C12H21NO4 (P1); r2SCAN+rVV10; rigidity modulus 5.2 GPa; elastic modulus (E) 13.3 GPa; Poisson's ratio 0.28; volumetric mass density 1.28 g/cm3; K 9.4 GPa; universal anisotropic index 4.2
cubic Ti$_4$Co$_3$IrSb$_4$ (P$\bar{4}$3m); PET-OMat-S (machine-learned potential); bulk modulus 133 GPa
triclinic C$_{22}$H$_{18}$CuLu$_2$N$_2$O$_{18}$ (P$\bar{1}$); hybrid DFT (HSE06); maximum magnitude of the atomic-sphere moment μ(Cu) 0.74 Bohr magnetons
cubic Cs$_3$RhH$_6$ (Fm$\bar{3}$m); DFT (r2SCAN); shortest Rh–H distance 1.67 Å; shortest Cs–H distance 2.89 Å
trigonal KNiCoCl$_6$ (P312); r2SCAN+U+rVV10; zz component of the K electric-field-gradient tensor in its principal axis system -1.75 ×10²¹ V/m²; EFG asymmetry parameter η at the K site 0.00; unsigned quadrupole coupling constant (QCC) of K 2.56 MHz; maximum potassium nuclear quadrupole resonance (NQR) frequency 1.28 MHz; zz component of the Ni electric-field-gradient tensor in its principal axis system 0.46 ×10²¹ V/m²; EFG asymmetry parameter η at the Ni site 0.00
Ba9La2S12 (C2/m); r2SCAN+rVV10; second-order elastic constant C$_{44}$ 32.8 GPa; second-order elastic constant C$_{55}$ 32.8 GPa; second-order elastic constant C$_{66}$ 23.9 GPa; second-order elastic constant C$_{15}$ 10.1 GPa; second-order elastic constant C$_{25}$ -10.0 GPa; second-order elastic constant C$_{35}$ 0.0 GPa
monoclinic Sr$_2$PdIn$_3$ (Cm); DFT (r2SCAN); imaginary part of the dielectric constant due to interband transitions at 0.5 eV 38; imaginary part of the dielectric constant due to interband transitions at 0.75 eV 55; imaginary part of the dielectric constant due to interband transitions at 1 eV 37; imaginary part of the dielectric constant due to interband transitions at 1.25 eV 28; imaginary part of the dielectric constant due to interband transitions at 1.5 eV 25; imaginary part of the dielectric constant due to interband transitions at 2 eV 21
rhombohedral Sr$_3$P$_2$O$_8$(01$\bar{1}$2)/tetragonal CuGaS$_2$(110); r2SCAN+rVV10; separation work 0.924 J/m2; minimum interfacial distance 1.93 Å; interface dipole -2.08 eV